First-principles data

Compound; Symmetry; Theory; Result
Ni3In7; Im-3m; r2SCAN meta-GGA; "phonon mean free path at 50% cumulative lattice thermal conductivity at 300 K (BTE, r2SCAN) 31.1 nm; fractional four-phonon contribution to the inverse lifetime of heat-carrying phonons at 300 K from Boltzmann transport theory at the r2SCAN level 9.5 %; r2SCAN gain in phonon thermal conductivity at 300 K with all elements monoisotopic 0.1 %"
LiGd4CuO8; Cmmm; r2SCAN meta-GGA; "phonon mean free path at 50% cumulative lattice thermal conductivity at 300 K (BTE, r2SCAN) 5.3 nm; fractional four-phonon contribution to the inverse lifetime of heat-carrying phonons at 300 K from Boltzmann transport theory at the r2SCAN level 12.7 %"
LiY3MgAs4; R3m; r²SCAN+rVV10; "phonon mean free path at 50% cumulative lattice thermal conductivity at 300 K (BTE, r2SCAN) 41.3 nm; fractional four-phonon contribution to the inverse lifetime of heat-carrying phonons at 300 K from Boltzmann transport theory at the r2SCAN level 8.3 %"
MnScO3; P2_1/c; r2SCAN meta-GGA; "phonon mean free path at 50% cumulative lattice thermal conductivity at 300 K (BTE, r2SCAN) 4.6 nm; fractional four-phonon contribution to the inverse lifetime of heat-carrying phonons at 300 K from Boltzmann transport theory at the r2SCAN level 17.4 %"
Ca6Al2O; C2/m; r2SCAN meta-GGA; "phonon mean free path at 50% cumulative lattice thermal conductivity at 300 K (BTE, r2SCAN) 6.4 nm; fractional four-phonon contribution to the inverse lifetime of heat-carrying phonons at 300 K from Boltzmann transport theory at the r2SCAN level 14.2 %"
CaMn2As2; P-3m1; r2SCAN meta-GGA; "phonon mean free path at 50% cumulative lattice thermal conductivity at 300 K (BTE, r2SCAN) 27.6 nm; fractional four-phonon contribution to the inverse lifetime of heat-carrying phonons at 300 K from Boltzmann transport theory at the r2SCAN level 6.6 %"
AgCuZnSnTe4; I-4; r²SCAN+rVV10; "phonon mean free path at 50% cumulative lattice thermal conductivity at 300 K (BTE, r2SCAN) 99.5 nm; fractional four-phonon contribution to the inverse lifetime of heat-carrying phonons at 300 K from Boltzmann transport theory at the r2SCAN level 22.9 %"